{"formula": "B2AlP2As", "sg": "I-4m2", "xc": "PBEsol", "remark": "doubtful", "low-frequency dielectric constant": 11}
{"formula": "Ba3SrSbBr5", "sg": "Imm2", "xc": "r2SCAN", "low-frequency dielectric constant": 9}